Calculated properties

With DFT-PBE, we obtain for Sc2Be17 (space group R-3m, rhombohedral) a unit cell volume (hexagonal axes) of 536.4 Å³ and a number of formula units Z of 3.